Simulation summary

When monoclinic Ca2SbN3 [C2/c, No. 15] is calculated with HSEsol+SOC, the highest zone-centre vibration of the computed cell is 692.5 cm⁻¹.

We ran r2SCAN+U on SrV3(BO3)4 [P1] and found that its elastic constant (C24) is -20.7 GPa, its elastic constant (C25) is -10.7 GPa, its elastic constant (C26) is -41.5 GPa, its elastic constant (C34) is -35.2 GPa, its elastic constant (C35) is -42.3 GPa and its elastic constant (C36) is 11.8 GPa.

When hexagonal SnAg5 [P-62m, No. 189] (+2% biaxial strain in the (0001) plane, other dimensions held) is calculated with HSE06, the density of states within about 0.2 eV of the Fermi level is 0.290 states/eV per atom and the mean in-plane stress, positive in tension is 3.356 GPa.

When YPd3 on Si(111) is calculated with r2SCAN with HSE06 band edges (remark: this method failed its lab check), the electron barrier is 0.55 eV and the hole barrier is 0.57 eV.

When cubic Fe3CrTe4 [P-43m, No. 215] (-2% biaxial strain in the (001) plane) is calculated with r²SCAN (remark: doubtful), the energy relative to the unstrained cell is 1.756 meV/atom and the mean in-plane stress, positive in tension is -0.459 GPa.

When Ti9Se2(100) [Pbam] deposited on HfS3(001) [P2_1/m] is calculated with r2SCAN+rVV10 with HSE06 band edges (remark: this method failed a lab check: a barrier's change between two metals on one substrate), the electron barrier is 0.0771 eV and the hole barrier is 1.86 eV.

When monoclinic Pt4FeMn3 [P2/m, No. 10] is calculated with PBEsol+DMFT, the largest lasting moment of a d shell in the paramagnet is 3.844 μB and the largest instantaneous moment of a d shell is 3.964 μB.

We ran r²SCAN on La2C2Bi [C2/c] and found that its mean Bader basin volume (La) is 23.3 Å³, its mean Bader basin volume (C) is 16.5 Å³ and its mean Bader basin volume (Bi) is 45.5 Å³.

When orthorhombic MoO3 [Pna2_1, No. 33] (at 600 K) is calculated with r²SCAN, the median speed (heat carriers along the worst direction) is 1.9 km/s and the median lifetime (heat carriers along the worst direction) is 1.0 ps.

We ran strained cells' levels (r2SCAN, without spin-orbit coupling) on orthorhombic AgNaSbAs [Pna2_1, No. 33] (temperature: 900, bands: hse06, carriers: electrons, doping: 19) and found that its electrons' deformation potential is 1.2 eV.

When a magnesium dopant on a lanthanum site (Mg_{La}) in monoclinic Ag3LaP2S8 [C2/c, No. 15] is calculated with r2SCAN with HSE06 band edges, the unpaired electrons (charge 0) is 1 and the unpaired electrons (charge -1) is 0.00.

When orthorhombic W9VNb2 [Immm, No. 71] is calculated with PBEsol, the shear modulus (Hill average) is 130.4 GPa, the Young's modulus (Hill average) is 340.2 GPa, the highest zone-centre vibration of the computed cell is 274.6 cm⁻¹, the energy of mixing from VW3 and NbW3 in the Fm-3m structure is 9.015 meV/atom, the Poisson's ratio (Hill average) is 0.304 and the longitudinal speed of sound in a polycrystal is 5.273 km/s.

When an aluminum dopant on a silicon site neighboring a magnesium dopant on a silicon site (Al_{Si}–Mg_{Si}) in β-Si3N4 [P6_3/m, No. 176] is calculated with HSE06, the binding energy (positive if they attract) (Fermi level at mid-gap) is -1.45 eV, the binding energy (positive if they attract) (Fermi level at the conduction band's bottom) is -1.45 eV and the binding energy (positive if they attract) (between neutral defects) is 0.47 eV.

When orthorhombic Pa2Rb2S5 [Cmce, No. 64] is calculated with r2SCAN+rVV10, the electrons per atom (filled shells, Rb 4p) is 6.0, the band centre from the valence band top (filled shells, Rb 4p) is -12.16 eV, the electrons per atom (filled shells, Pa 6d) is 2.5, the electrons per atom (filled shells, Pa 5f) is 1.7, the band centre from the valence band top (filled shells, Pa 5f) is -1.88 eV and the electrons per atom (filled shells, S 3p) is 4.6.

When NiS2 [Pnnm] is calculated with HSE06, the density of states within about 0.2 eV of the Fermi level is 0.579 states/eV per atom.

When tetragonal Pd9Sc2Ca [P4/mmm, No. 123] is calculated with r²SCAN, the plasma frequency is 4.13 eV, the rms Fermi velocity is 3.95 ×10⁵ m/s, the resistivity times mean free path is 13.6 ×10⁻¹⁶ Ω m², the lowest plasma frequency is 3.94 eV, the highest plasma frequency is 4.22 eV and the resistivity times mean free path along best axis is 12.9 ×10⁻¹⁶ Ω m².